Calculated properties

r2SCAN+rVV10 run on film of cubic AuZn (110) on tetragonal BaSrTi2O6 (100) [perovskite (110)] (remark: this method failed a lab check: work of separation) finished: interface separation energy = 1.24 J/m^2
r2SCAN meta-GGA run on SrRu3O9 [P2_1/m, monoclinic], (010) surface plane, top layer a half-occupied layer of SrO3, then 3 O finished: vacuum work function = 5.13 eV
r2SCAN+rVV10 run on PbSc2I2 [R-3m] finished: magnetic moment = 0.00 μ_B/atom
r2SCAN meta-GGA run on LaBiO3 [P2_1/m, monoclinic] finished: Bi 6p orbital occupancy per atom = 1.5, Bi 6p-band center vs. VBM (occupied states) = -3.26 eV, O 2p orbital occupancy per atom = 4.9, O 2p-band center vs. VBM (occupied states) = -2.11 eV
PET-OMat-S+D3(BJ) (machine-learned potential) run on LiGaS2 [I-42d, tetragonal] finished: VRH shear modulus G = 23.59 GPa, polycrystalline Young's modulus (Hill) = 61.07 GPa, c11 = 70.29 GPa, c12 = 33.69 GPa, c13 = 42.51 GPa, c33 = 67.97 GPa
r2SCAN meta-GGA run on Ba3RuN3 [Cmcm] finished: Fermi-level DOS projected onto Ba 5d orbitals (per eV per Ba atom) = 0.16, Fermi-level DOS projected onto Ru 4d orbitals (per eV per Ru atom) = 0.34, Fermi-level DOS projected onto N 2p orbitals (per eV per N atom) = 0.14
r2SCAN meta-GGA run on LiEu2H4 [I4/mmm, tetragonal] finished: worst-axis ρ0λ = 33.7 ×10⁻¹⁶ Ω m², spin polarization P of the electric current = 100 %
Ziman's formula (on r2SCAN's electron-phonon coupling, with PBEsol's spin-orbit correction) run on beta-Sn [I4_1/amd, tetragonal] finished: (1/ρ)(dρ/dT) of the phonon-limited resistivity at 300 K in r2SCAN with any SOC correction = 0.342 % per K